{"formula": "tetragonal SrPd8Zn4", "sg": "I4/mmm", "xc": "r2SCAN", "D(E_F) [per eV per atom]": 0.32}